{"formula": "Y-Fe-Cu compound Y5Fe2Cu", "sg": "No. 140", "xc": "r²SCAN", "bulk resistivity times mean free path along the axis where the product is largest [×10⁻¹⁶ Ω m²]": 40.6, "current spin polarization [%]": 32}